Simulation summary

formula; space group; theory; remark; result
PbAgI3; Cmc2_1, no. 36; PET-OMAD-S+D3(BJ) (machine-learned potential); -; "unit cell volume 709.5 Å³; number of formula units Z 4; volume per atom 35.47 Å³"
VHf2C3; I4/mmm, no. 139; r2SCAN+SOC; -; unit cell volume (12 atoms) 136.5 Å³
Ga4PAs3; P3m1; DFT (PBE); -; "volume of the conventional unit cell 183.8 Å³; number of formula units Z 1"
rock-salt YSb; -; DFT (r2SCAN); -; "cell volume 239.4 Å³; number of atoms in the cell 8; volume per atom 29.92 Å³"
Hg7Al; Fm-3m; PET-OMAD-S (machine-learned potential); -; "cell volume V 714.2 Å³; number of atoms in the cell 32"
NbZrN2; R-3m, no. 166; PET-OMAD-S (machine-learned potential); -; "volume of the conventional unit cell (hexagonal axes, 12 atoms) 133.3 Å³; volume per atom 11.11 Å³"
SnAuNi; Pnma, no. 62; r2SCAN+rVV10; -; "cell volume V (12 atoms) 208.2 Å³; volume per atom 17.35 Å³"
MnHfSr2O6; P4/mmm, no. 123; PET-OMat-S (machine-learned potential); not the ground state; "volume of the conventional unit cell 130.6 Å³; number of formula units Z 1"
weberite-type Ag2Te2O7; -; MACE-MPA-0 (machine-learned potential); -; cell volume (44 atoms) 593.4 Å³
PtLa4Te3; Cmmm, no. 65; hybrid DFT (HSE06); -; conventional cell volume (16 atoms) 522.4 Å³
Zn4MgO5; I4/mmm, no. 139; DFT (r2SCAN); -; "unit cell volume 193.7 Å³; number of formula units Z 2"
NiAs-type SnCu; P63/mmc; PW91; -; "volume of the unit cell 77.43 Å³; number of atoms in the cell 4"